Computed values

[ωB97X] BiTe [P-3m1], Pt substituting for Bi (site 2 of 3), 1 in 18 (remark: doubtful): calculated gap between the highest occupied and lowest unoccupied levels = 0.000 eV, total magnetic moment per cell = 0.500 Bohr magnetons, maximum spin magnetic moment on a single atom = 0.232 Bohr magnetons
[vdW-DF-C09] Ba2LaNbO6 [C2/m, No. 12], cadmium at the niobium position, 1 of 4 replaced: calculated gap between the highest occupied and lowest unoccupied levels = 0.000 eV
[N12] chalcopyrite copper indium telluride: calculated gap between the highest occupied and lowest unoccupied levels = 0.135 eV
[PBE0] La3FeAl2O9 [P-3m1]: calculated gap between the highest occupied and lowest unoccupied levels = 4.376 eV, maximum spin magnetic moment on a single atom = 4.128 Bohr magnetons
[DFT-HSE06] CaMgGa2 [Fm-3m], Zn substituting for Mg, 1 in 8: calculated gap between the highest occupied and lowest unoccupied levels = 0.000 eV
[DFT-HSE06] Cu2ZnSiSe2Te2 [C2], B substituting for Si, 1 in 4: calculated gap between the highest occupied and lowest unoccupied levels = 0.000 eV
[sX-LDA] zinc-blende ZnSe [F-43m, No. 216], tin at the selenium position, 1 of 16 replaced: calculated gap between the highest occupied and lowest unoccupied levels = 0.000 eV, total magnetic moment per cell = 2 Bohr magnetons, maximum spin magnetic moment on a single atom = 0.650 Bohr magnetons
[DFT-HSE06] Mg3CdZn4O8 [P3m1], neutral Zn vacancy (site 1 of 4), 48-atom cell (remark: doubtful: the step to a band edge, which was taken from another method's bands, may not hold here): calculated gap between the highest occupied and lowest unoccupied levels = 0.000 eV
[OFR2] La2Zn2AsSbO2 [P4mm], In substituting for Zn, 1 in 8: calculated gap between the highest occupied and lowest unoccupied levels = 0.000 eV
[DFT (LDA)] KCl3 [P-1], S substituting for Cl (4-fold site), 1 in 24: calculated gap between the highest occupied and lowest unoccupied levels = 0.330 eV
[DFT-PBEsol] Al2Ti2GeO9 [C2/m, No. 12], phosphorus at the oxygen position (site 3 of 7), 1 of 18 replaced: calculated gap between the highest occupied and lowest unoccupied levels = 0.000 eV
[BEEF-vdW] Sn3Ge8Si [Pmm2, No. 25], phosphorus at the tin position (next to 2 Si and 2 Sn), 1 of 12 replaced: calculated gap between the highest occupied and lowest unoccupied levels = 0.000 eV